[DFT-r2SCAN] KAgO2 (P4/mmm): unit cell volume = 63.84 Å³, number of formula units Z = 1
[DFT-HSE06] MgGaSiN3 (Cc): unit cell volume (Z = 4) = 259.7 Å³, volume per atom = 10.82 Å³
[DFT-PBEsol] OsSe2 (Pnnm): unit cell volume = 109.6 Å³, number of atoms in the cell = 6
[DFT-PBEsol] Li3AuH4O4 (Cm): unit cell volume = 212.7 Å³, number of formula units Z = 2
[DFT-r2SCAN] Sr5CoP4 (P21): unit cell volume (20 atoms) = 576.2 Å³
[r²SCAN+rVV10] TlReCl6 (P42/mmc): unit cell volume (16 atoms) = 443.2 Å³
[DFT-PBEsol] InGaAl2B2P6 (P1): unit cell volume = 212.6 Å³, number of formula units Z = 1, volume per atom = 17.71 Å³
[PET-OMat-S (machine-learned potential)] ZrPt3Si2 (P6/mmm): unit cell volume = 98.30 Å³, number of atoms in the cell = 6, volume per atom = 16.38 Å³
[CHGNet 0.3.0+D3(BJ) (machine-learned potential)] β-Ge3N4 (P63/m): unit cell volume = 174.8 Å³, number of atoms in the cell = 14, volume per atom = 12.49 Å³
[BEEF-vdW] FeCuN (P4/nmm): unit cell volume (6 atoms) = 61.78 Å³
[DFT-HSE06] KYbSe2 (P63/mmc): unit cell volume = 224.7 Å³, number of formula units Z = 2
[DFT-r2SCAN] La3AgO5 (P63/mcm): unit cell volume = 272.9 Å³, number of formula units Z = 2
[DFT-r2SCAN] NaAlPH (P63mc): unit cell volume = 138.6 Å³, number of formula units Z = 2, volume per atom = 17.32 Å³
[SCAN+rVV10] LaZnAl (Imma): unit cell volume = 253.8 Å³, number of atoms in the cell = 12
[DFT-PBEsol] Pd3AgCu2 (P4/mmm): unit cell volume = 83.20 Å³, number of atoms in the cell = 6
[DFT-PBEsol] HfZr3S6 (C2/m): unit cell volume = 389.3 Å³, number of formula units Z = 2